Calculated properties

r²SCAN run on Y5Zn2Ga in I4/mcm finished: formation energy per atom = -0.38 eV/atom
vdW-DF3-opt2 run on tetragonal Bi3IO4 in P4/mmm, no. 123 finished: effective mass of electrons = 0.21 m0
r²SCAN run on orthorhombic Ir3Rh3V2 in Pmmm, no. 47 finished: zz component of the V electric-field-gradient tensor in its principal axis system = 0.50 ×10²¹ V/m², (V_xx − V_yy)/V_zz at the V site = 0.93, absolute value of the nuclear quadrupole coupling constant of vanadium = 0.626 MHz, V NQR frequency ν_NQR (highest line) = 0.122 MHz
HSE06+D3(BJ) run on hexagonal NbSe6Te2W3 in P-6m2, no. 187, +1.6% strain along the [1-100] axis, no transverse cell relaxation finished: theoretical E_g = 0.00 eV
r²SCAN run on tetragonal Co5Ga4Mo in P4/mmm, no. 123 finished: density of states at the Fermi energy = 0.27 per eV per atom
r²SCAN+rVV10 run on trigonal Cl2SiY2 in P-3m1, no. 164, at T = 300 K finished: frequency below which phonons contribute 50% of κ_L = 73 cm-1, frequency below which phonons contribute 90% of κ_L = 138 cm-1
r²SCAN run on Sr4CuZnW2O12 in P4/m finished: n-type DOS effective mass = 2.0 m0, conduction-band effective DOS at 300 K = 7.2e+19 per cm³, energy offset of the next same-spin conduction band = 1.89 eV, effective mass (holes) = 1.3 m0, valence band DOS mass = 2.6 m0, effective density of states at the valence band edge at 300 K = 1e+20 per cm³
r²SCAN+rVV10 run on monoclinic Ce2K3PaS6 in C2/m, no. 12 finished: total magnetic moment per atom = 0.33 Bohr magnetons per atom
LAK run on monoclinic scandium niobate (ScNbO4) in C2/m, no. 12 (remark: doubtful: it includes the strain energy of another functional's geometry) finished: ΔE relative to P2/c = 21.51 meV atom⁻¹
r²SCAN run on orthorhombic HgSe3TeZn3 in Pmm2, no. 25 finished: lowest zone-center optical phonon frequency (negative if imaginary) = 26.90 cm-1
r²SCAN run on rhombohedral strontium hafnate (SrHfO3) in R-3, no. 148, at T = 300 K finished: cubic anharmonicity of the forces at classical thermal amplitudes as a percentage of the harmonic term = 14, percent of heat-carrying phonon scattering due to four-phonon processes = 4, coherence contribution to lattice thermal conductivity in percent = 3
HSE06 run on trigonal OTi6 in P-31m, no. 162 finished: theoretical E_g = 0.00 eV
r²SCAN run on hexagonal vanadium monosulfide (VS) in P63/mmc, no. 194 (remark: without scattering by spins) finished: r2SCAN-BTE κ_l ∥ a at 300 K = 16.10 W/m·K, lattice thermal conductivity along the b axis at 300 K (BTE, r2SCAN) = 17.15 W/m·K, lattice thermal conductivity along the c axis at 300 K (BTE, r2SCAN) = 24.15 W/m·K, κ_L (avg., isotopically pure, 300 K, r2SCAN-BTE) = 19.22 W/m·K, maximum directional lattice thermal conductivity at 300 K from the Boltzmann transport equation with r2SCAN = 24.15 W/m·K
r²SCAN run on orthorhombic Cu3Sn in Cmcm, no. 63 finished: 44 component of the elastic stiffness tensor in Voigt notation = 56.5 GPa, 55 component of the elastic stiffness tensor in Voigt notation = 59.7 GPa, 66 component of the elastic stiffness tensor in Voigt notation = 35.0 GPa
r²SCAN run on Ca5Zn2Sn in I4/mcm finished: total magnetic moment per atom = 0.05 Bohr magnetons per atom
SCAN run on Co5Pd in P4/mmm, +3% biaxial strain in the (110) plane finished: total magnetic moment per atom = 1.58 Bohr magnetons per atom
r²SCAN+rVV10 run on half-Heusler ZrCoBi(110)/rhombohedral NaHF2(11-20) interface finished: work of separation = 0.69 J/m^2, shortest interatomic distance across the interface = 2.07 Å, interfacial dipole shift = 1.45 eV
r²SCAN run on FeP3 in Im-3 finished: avg. Bader vol. (Fe) = 10.2 Å3, avg. Bader vol. (P) = 16.2 Å3
r²SCAN+D3(BJ) run on monoclinic C8H10P2 in P21/c, no. 14 (remark: doubtful) finished: hole effective mass (harmonic mean over directions) = 3.522 m0
r²SCAN run on monoclinic lithium indium molybdate (LiInMo2O8) in C2/c, no. 15, at T = 600 K finished: a-axis κ_ph within one 100 nm crystallite = 1.9 W/m·K, b-axis κ_ph within one 100 nm crystallite = 1.8 W/m·K, c-axis lattice thermal conductivity of a single 100 nm grain = 2.4 W/m·K
r²SCAN with HSE06 band edges run on Ga3AlO6 in R-3, Ga vacancy, site 6c at 0 0 0.32, in the growth that favours it most finished: E_f(q = +2, E_F = E_VBM) = 3.38 eV, E_f(q = +1, E_F = E_VBM) = 4.49 eV, E_f(q = -2, E_F = E_VBM) = 9.05 eV, E_f(q = -3, E_F = E_VBM) = 11.61 eV
r²SCAN run on rhombohedral AgY4Zn3 in R-3m, no. 166 finished: lightness (L*) = 74, a* = 0.00, CIE 1976 b* coordinate = 2, chroma C* = 2
r²SCAN run on hexagonal yttrium disilicide (YSi2) in P6/mmm, no. 191, dilute Ga solute (remark: it replaces Si) finished: dissolution energy at saturation = -0.14 eV, volume change = 2.6 Å³ per solute atom, binding energy E_b of the most strongly bound adjacent solute–vacancy pair = -0.01 eV
r²SCAN+rVV10 run on cubic CaCd3Cl12Cs4 in Im-3m, no. 229 finished: Cd–Cl nearest-neighbor distance = 2.58 Å, Ca–Cl nearest-neighbor distance = 2.67 Å, Cs–Cl nearest-neighbor distance = 3.71 Å